Simulation summary

ScGaN2 (P3m1) by PBEsol -> cell volume 123.4 Å³, number of formula units Z 3, volume per atom 10.28 Å³
AlB2-type NbB2 (P6/mmm) by PET-OMAD-S (machine-learned potential) -> cell volume (Z = 1) 27.33 Å³
In2AlB3P3Sb3 (P31m) by PBEsol+D3 -> cell volume 248.0 Å³, number of atoms in the cell 12
AlWO4 (P21/c) by PBEsol -> cell volume (Z = 2) 121.3 Å³, volume per atom 10.11 Å³
CaGa4O7 (C2/c) by r²SCAN -> cell volume (48 atoms) 649.4 Å³
SnPbSi2Ge4 (Pm) by LDA -> cell volume 201.0 Å³, number of atoms in the cell 8
ZrSeTe (P3m1) by LDA -> cell volume 78.81 Å³, number of formula units Z 1
Mg2Zn3Si4As9 (C2) by r²SCAN -> cell volume (Z = 2) 806.0 Å³, volume per atom 22.39 Å³